compound, space group, functional, unit cell volume (8 atoms) [Å³]
GaCa, "Pnma, no. 62", PBEsol, 204.4